orthorhombic KNd$_2$CuS$_4$ (space group Cmcm), 300 K by r²SCAN -> cubic anharmonicity of the forces at classical thermal amplitudes as a percentage of the harmonic term 21, 4ph percentage of the scattering rate of heat-carrying modes 16, coherences' conductivity κ$_C$ as a percentage of total lattice thermal conductivity 8
amorphous 63.8Al$_2$O$_3$·27.6HfO$_2$·8.6Lu$_2$O$_3$ by r²SCAN+rVV10 (remark: a learned potential made the glass; this method failed its lab check; its conductivities tend to be low) -> AF thermal conductivity at 100 K 0.396 W m⁻¹ K⁻¹, AF thermal conductivity at 150 K 0.619 W m⁻¹ K⁻¹, AF thermal conductivity at 200 K 0.795 W m⁻¹ K⁻¹, AF thermal conductivity at 250 K 0.928 W m⁻¹ K⁻¹, AF thermal conductivity at 400 K 1.15 W m⁻¹ K⁻¹, AF thermal conductivity at 500 K 1.23 W m⁻¹ K⁻¹
monoclinic Sr$_2$ZnReO$_6$ (space group P2$_1$/c) by r²SCAN -> main component V$_{zz}$ of the EFG tensor at Sr -3.73 ×10²¹ V/m², (V$_{xx}$ − V$_{yy}$)/V$_{zz}$ at the Sr site 0.64, size of the Sr NMR quadrupolar coupling C$_Q$ 27.5 MHz, highest ν$_{NQR}$(Sr) 4.43 MHz, main component V$_{zz}$ of the EFG tensor at Zn 2.34 ×10²¹ V/m², (V$_{xx}$ − V$_{yy}$)/V$_{zz}$ at the Zn site 0.49
PtAu5Zn6 (space group Immm) by r²SCAN (remark: metallic, and in good metals electrons carry most of the heat) -> Pugh's ratio B/G 7.18, longitudinal speed of sound 3.43 km s⁻¹, transverse speed of sound 1.17 km s⁻¹, v$_m$ 1.34 km s⁻¹, Debye temperature θ$_D$ 160 K, κ$_{min}$ 0.52 W m⁻¹ K⁻¹
hexagonal LuCuO$_2$ (space group P6$_3$/mmc), 300 K by r²SCAN -> lattice thermal conductivity along the a axis 20 W m⁻¹ K⁻¹, κ$_{ph}$ ∥ b 20 W m⁻¹ K⁻¹, c-axis phonon thermal conductivity k$_{ph}$ 23 W m⁻¹ K⁻¹
orthorhombic FeAsSe (space group Pmn2$_1$) by r²SCAN -> distance between the nearest iron and arsenic atoms 2.34 Å, distance between the nearest iron and selenium atoms 2.38 Å
monoclinic C$_7$H$_9$BrCuN(100) surface (space group C2/c), Cu-terminated, with H beneath by r²SCAN+rVV10 -> isotropic surface stress f (tensile positive) 0.0 N/m
hexagonal ScAuSi(0001) surface (space group P$\bar{6}$m2) by r²SCAN -> γ$_{surf}$ 1.40 J/m^2